Calculated properties

When CaIn8 (space group I4/mmm) is calculated with r2SCAN, the cell volume V is 474.5 Å³ and the number of atoms in the cell is 18.
When alpha-Mg₃Sb₂ is calculated with BEEF-vdW, the conventional cell volume (5 atoms) is 135.6 Å³.
When ScZnGe (space group P63/mmc) is calculated with r2SCAN, the conventional cell volume is 212.4 Å³ and the number of formula units Z is 4.
We ran r²SCAN+rVV10 on TaCr₂N (space group Cmmm) and found that its unit-cell volume (8 atoms) is 91.94 Å³ and its volume per atom is 11.49 Å³.